First-principles data

r2SCAN+rVV10 gives ZnSe(110) on a Na₂O(110) substrate a work of separation W_sep of 1.34 J/m2, a shortest distance across the interface of 1.99 angstrom and a potential step due to the interface dipole of 3.30 eV.
r2SCAN+rVV10 predicts that C2/m CoGe(100) on I-42d CuBSe2(110) (remark: this method failed a lab check: work of separation) has a work of separation W_sep of 1.42 J/m2.
r2SCAN+rVV10 gives R-3m Sb(0001) on Pm-3m Ni3Si(111) a work of separation W_sep of 1.65 J/m2, a shortest distance across the interface of 2.51 angstrom and a contact potential of -1.10 eV.
r2SCAN+rVV10 predicts that P-31c Ti6O(10-10) on Pmc21 AlGaN2(010) [wurtzite (10-10)] (remark: this method failed a lab check: work of separation) has a work of separation W_sep of 3.47 J/m2.
r2SCAN+rVV10 gives CoAl(110) on NaTaO₃(001) (remark: this method failed its lab check) a work of separation W_sep of 1.13 J/m2, a metal–substrate work of adhesion W_a (not exceeding 2σ_metal) of 1.13 J/m2 and an angle of contact of 125 deg.
r2SCAN+rVV10 predicts that P63/mmc Ti3SiC2(0001) on C2/c Nb2O5(100) (remark: this method failed a lab check: work of separation) has a work of separation W_sep of 4.58 J/m2.
r2SCAN+rVV10 gives CoGa(110) on a RuIn₃(101) substrate (remark: this method failed a lab check: work of separation) a work of separation W_sep of 2.42 J/m2.
r2SCAN+rVV10 gives PdTe(0001) on a Ba₂OTe(001) substrate (remark: this method failed a lab check: work of separation) a work of separation W_sep of 0.493 J/m2.
r2SCAN+rVV10 predicts that MoN(10-10) on a VIr₃(110) substrate has a work of separation W_sep of 4.76 J/m2, a shortest distance across the interface of 1.84 angstrom and a contact potential of 0.51 eV.
r2SCAN+rVV10 gives YP(100) on an YRh₂(100) substrate a work of separation W_sep of 2.28 J/m2, a shortest distance across the interface of 2.26 angstrom and a contact potential of -0.20 eV.
r2SCAN+rVV10 predicts that Fddd TiSi2(111) on 6H SiC(10-10) (remark: this method failed a lab check: work of separation) has a work of separation W_sep of 2.72 J/m2.
r2SCAN+rVV10 gives P63/mmc Ti(10-10) on P63mc MgTe(10-10) (remark: this method failed a lab check: work of separation) a work of separation W_sep of 1.70 J/m2.
r2SCAN+rVV10 predicts that Ta(110) on NaTaO₃(120) (remark: this method failed a lab check: a work of adhesion's change between two substrates) has a work of separation W_sep of 1.97 J/m2, a metal–substrate work of adhesion W_a (not exceeding 2σ_metal) of 1.97 J/m2 and an angle of contact of 108 deg.
r2SCAN+rVV10 predicts that Ni₃C(01-12) on a BiNbO₄(110) substrate (remark: this method failed a lab check: work of separation) has a work of separation W_sep of 1.68 J/m2.
r2SCAN+rVV10 gives Sr₃P₄(110) on a CdSnP₂(100) substrate a work of separation W_sep of 1.04 J/m2, a shortest distance across the interface of 2.21 angstrom and a potential step due to the interface dipole of -1.06 eV.
r2SCAN+rVV10 gives Sb(0001) on Ta-terminated ε-TaN-type TaN(0001) a work of separation W_sep of 3.21 J/m2, a metal–substrate work of adhesion W_a (not exceeding 2σ_metal) of 0.60 J/m2, an angle of contact of 0 deg and an interlayer distance at the interface of 1.85 angstrom.
r2SCAN+rVV10 gives AlB2-type YSi₂(10-10) on a NbC(100) substrate a work of separation W_sep of 1.54 J/m2, a shortest distance across the interface of 1.84 angstrom and a contact potential of 0.895 eV.
r2SCAN+rVV10 gives W(110) on PtCoO₂(11−20) (remark: this method failed its lab check) a work of separation W_sep of 3.94 J/m2, a metal–substrate work of adhesion W_a (not exceeding 2σ_metal) of 3.94 J/m2 and an angle of contact of 90 deg.
r2SCAN+rVV10 gives BaAg₂(011) on a TiAl(101) substrate a work of separation W_sep of 1.73 J/m2, a shortest distance across the interface of 2.71 angstrom and a contact potential of -2.09 eV.
r2SCAN+rVV10 gives Ag(111) on a RbDyO₂(10-14) substrate (remark: this method failed a lab check: work of separation) a work of separation W_sep of 0.658 J/m2.
r2SCAN+rVV10 gives Au(111) on a NbAu₂(11-20) substrate, fit 3 a work of separation W_sep of 3.08 J/m2, a shortest distance across the interface of 2.69 angstrom and a contact potential of 0.0979 eV.
r2SCAN+rVV10 predicts that Te(10-10) on a HfSiO₄(100) substrate has a work of separation W_sep of 0.400 J/m2, a shortest distance across the interface of 3.05 angstrom and a potential step due to the interface dipole of -0.889 eV.
r2SCAN+rVV10 predicts that W₅Si₃(110) on a Cr₂AlC(0001) substrate has a work of separation W_sep of 5.55 J/m2, a shortest distance across the interface of 2.49 angstrom and a contact potential of -0.09 eV.
r2SCAN+rVV10 gives TaS₂(0001) on a Mg₂Ge(111) substrate (remark: this method failed a lab check: work of separation) a work of separation W_sep of 1.12 J/m2.